Calculated properties

crystal	space group	theory	cell volume [Å³]	number of formula units Z
CsTiBr3	P-6m2	r2SCAN+rVV10	625.8	4